DFT results

Formula, Space group, System, Functional, Remark, Result
GeCu2O4, Fddd, -, CHGNet 0.3.0 (machine-learned potential), without LO-TO splitting, maximum zone-center phonon frequency (no LO-TO splitting) 684 1/cm
RbLiSnCl₄, "P2₁/m, monoclinic", -, r2SCAN+rVV10, -, mean atomic volume 27.6 Å³/atom
NaSmTe2, R-3m, -, r2SCAN+rVV10, -, occupation n_5d per Sm atom 1.9; occupation n_5s per Te atom 1.7; occupied Te 5s band centre relative to the VBM -10.17 eV; occupation n_5p per Te atom 4.8; occupied Te 5p band centre relative to the VBM -1.73 eV
Al6Si5, R-3c, -, GGA-PBEsol, -, lowest Γ-point phonon frequency excluding acoustic modes (imaginary reported as negative) 60.03 1/cm
C2H12Fe2N2O10P2, P21/c, -, r2SCAN+U+rVV10 shifted to the HSE06 gap, -, zero-frequency electronic refractive index 1.73; high-frequency dielectric constant 2.98; index of refraction n for 589 nm light 1.76; long-wavelength Δn 0.055; Δn(589 nm) 0.065; V_d 27
NaLaGa4S8, Fddd, "Mg on Ga's site, site 32h at 0.09 0.3 0.25, in the growth that favours it most", r2SCAN with HSE06 band edges, -, defect formation energy of the +1 charge state for E_F at the valence band edge 1.39 eV; defect formation energy of the 0 charge state for E_F at the valence band edge 1.51 eV; defect formation energy of the -1 charge state for E_F at the valence band edge 2.17 eV
C₂₀H₂₈N₂O₄, "P1̄, triclinic", -, r2SCAN+rVV10, -, V_zz(N) 3.17 ×10²¹ V/m²; asymmetry parameter η of the N EFG tensor 0.25; absolute value of eQV_zz/h at the nitrogen nucleus 1.57 MHz; frequency of the uppermost N NQR line 1.27 MHz
MgAlON, "Pca2₁, orthorhombic", -, r²SCAN, -, E_f -2.22 eV per atom
CoWO₃(SeO₄), "Pmmn, orthorhombic", -, r2SCAN+U+rVV10, -, largest atomic magnetic moment 2.58 μB; spontaneous magnetization 0.00 T; energy change from FM to the most stable non-FM ordering -6 meV per magnetic atom
Ga₄GeSb₂Te, "I4̄2m, tetragonal", "nitrogen-for-tellurium substitution, in the growth that favours it most", r2SCAN+rVV10 with HSE06 band edges, -, formation energy (E_F = E_g/2) 2.32 eV
Ba₂BiSbS₅, "Cmc2₁, orthorhombic", hole-type charge carriers, r2SCAN + SOC, "The undoped crystal's own electrons and holes change the coefficient by 10 μV/K or more up to 10²⁰ per cm³ at 300 K, up to 10²⁰ at 600 K and up to 10²⁰ at 900 K, and the second set's often at heavier doping and lower temperature too. Those values hang on the gap, and on giving electrons and holes the same relaxation time. r2SCAN can close a real gap. HSE06 gives these bands a gap of 0.22 eV", thermopower at 600 K for a doping level of 1e+18 cm⁻³ 27 μV K⁻¹; thermopower at 600 K for a doping level of 1e+19 cm⁻³ 39 μV K⁻¹; thermopower at 600 K for a doping level of 1e+20 cm⁻³ 112 μV K⁻¹
Ibam SiS2(100) on P42/mnm MgF2(101), -, -, r2SCAN+rVV10, -, W_sep 0.17 J/m²; minimum interfacial distance 2.90 Å; interfacial dipole energy -0.46 eV